Computed values

orthorhombic C1 Ni2 Sc1 Si1 in Cmcm, #63; DFT (r2SCAN); unit-cell volume: 243.0 Å³; number of formula units Z: 4
EuAgP in P63/mmc; DFT-PBE; cell volume V: 133.6 Å³; number of formula units Z: 2
tetragonal Ag1 Lu2 Pd1 in P4/mmm, #123; PET-OMat-S (machine-learned potential); unit cell volume: 85.93 Å³; number of atoms in the cell: 4; volume per atom: 21.48 Å³
orthorhombic Fe1 Ir1 Zn6 in Pmm2, #25; DFT (r2SCAN) (remark: not the ground state); conventional cell volume: 107.8 Å³; number of formula units Z: 1; volume per atom: 13.48 Å³
monoclinic Ga2 In3 N6 Sc1 in C2, #5; DFT-PBEsol; unit-cell volume (Z = 2): 272.8 Å³
rhombohedral Al3 Cd2 Cr1 O8 in R-3m, #166; DFT (r2SCAN); unit cell volume (hexagonal axes, 42 atoms): 451.0 Å³
Cu2SiTe3 in Cc; r2SCANh; volume of the unit cell (Z = 4): 622.6 Å³
trigonal ScMo2C2H in P-3m1, #164; DFT (r2SCAN); unit-cell volume: 61.80 Å³; number of atoms in the cell: 6; volume per atom: 10.30 Å³
CuAl in Pm-3m; PET-MAD-S 1.6 (machine-learned potential); conventional cell volume: 25.87 Å³; number of formula units Z: 1
tetragonal Ba2 Ca6 La3 Sr1 in I4mm, #107; DFT (r2SCAN); cell volume (Z = 2): 1105 Å³
Li5CuO2S in P4/mmm; DFT (r2SCAN); volume of the unit cell (9 atoms): 111.2 Å³; volume per atom: 12.36 Å³
orthorhombic N1 O1 P1 in Ima2, #46; DFT-PBEsol; conventional cell volume: 161.8 Å³; number of atoms in the cell: 12
cubic Np1 Os2 in Fm-3m, #225; r2SCAN+rVV10; unit cell volume: 232.4 Å³; number of formula units Z: 4
trigonal Ba1 Ca2 I6 in P-31m, #162; DFT (r2SCAN); volume of the conventional unit cell (9 atoms): 416.3 Å³
trigonal Si1 Sn1 in P-3m1, #164; MS2; conventional cell volume: 322.1 Å³; number of formula units Z: 6
rhombohedral Ca3 Cu2 F4 S2 in R-3m, #166; optB86b-vdW; unit-cell volume (hexagonal axes): 499.6 Å³; number of formula units Z: 3